Simulation summary

Calculations on Rb2BaPb2Te4 [C2/m] with DFT-PBEsol yield a density of 5.673 g/cm³, a mean distance to the nearest neighbour of 3.178 Å, a lattice constant a of 19.32 Å, a lattice constant b of 4.567 Å, a lattice constant c of 9.276 Å and a β of the conventional cell of 118.1 °.